CaC2 (space group I4/mmm) was studied in GGA-PBE, where its unit cell volume equals 96.54 Å³ and its number of atoms in the cell equals 6. Within GGA-PBEsol, Ta2MoCo8Ni (space group P3m1) is found to have a unit cell volume of 139.4 Å³ and a number of atoms in the cell of 12. Within PET-OMat-S (machine-learned potential), Ba3FeBi2O9 (space group P-3m1) is found to have a unit cell volume (Z = 1) of 233.3 Å³. Within r2SCAN+rVV10, AlB5N4As2 (space group #156) is found to have a volume of the unit cell (Z = 1) of 131.5 Å³ and a volume per atom of 10.96 Å³. zinc-blende HgSe (space group #216) was studied in HSE, where its unit cell volume equals 236.8 Å³ and its number of formula units Z equals 4. Ni5Si (space group P-62m) was studied in PET-OMat-S (machine-learned potential), where its volume of the unit cell (6 atoms) equals 64.19 Å³. Within PET-MAD-S 1.6 (machine-learned potential), Ni6Ge2P (space group #189) is found to have a unit cell volume of 103.7 Å³ and a number of atoms in the cell of 9. β-quartz SiO2 was studied in MACE-MPA-0 (machine-learned potential), where its unit-cell volume equals 125.9 Å³ and its number of formula units Z equals 3. Within GGA-PBE, SrBaHf2O6 (space group P4/mmm) is found to have a unit cell volume of 145.0 Å³ and a number of atoms in the cell of 10. Within SG4, ZnNiC6N6 (space group #225) is found to have a unit cell volume (56 atoms) of 1078 Å³ and a volume per atom of 19.26 Å³. Within SevenNet-0+D3(BJ) (machine-learned potential), LiZrRuSb (space group F-43m) is found to have a conventional cell volume of 264.2 Å³ and a number of formula units Z of 4. Within r²SCAN, LiCu6Au12 intermetallic (space group #148) is found to have a unit cell volume (hexagonal axes, Z = 3) of 884.6 Å³. Within GGA-PBE, Al2Cd intermetallic (space group #139) is found to have a volume of the conventional unit cell of 113.5 Å³ and a number of formula units Z of 2. rhenium boride (ReB4) (space group #194) was studied in PBEsol, at 300 K with vibrations, on the crystal relaxed again in that, where its unit cell volume (Z = 2) equals 80.20 Å³. Within HSE, rubidium cadmium fluoride (Rb2CdF4) (space group #139) is found to have a volume of the unit cell of 276.8 Å³ and a number of atoms in the cell of 14. Within BEEF-vdW, RhAl3 (space group Cmcm) is found to have a cell volume V of 236.9 Å³, a number of atoms in the cell of 16 and a volume per atom of 14.81 Å³.